SrCeO2Br (space group Cmc21) was studied in r2SCAN+U, where its electron effective mass along [001] equals 0.38 mₑ, its electron effective mass along the a axis equals 0.39 mₑ and its electron effective mass along the b axis equals 1.7 mₑ. In the lab, NiAs (P63/mmc) shows a density of 7.57 g/cm³ (hexagonal). Within r2SCAN meta-GGA, niccolite (nickel arsenide) is found to have a ρ_calc of 7.88 g cm⁻³, an energy above the convex hull of competing phases of 7 meV atom⁻¹, a cohesive energy of the solid of 4.04 eV per atom and a N(E_F) of 0.46 per eV per atom.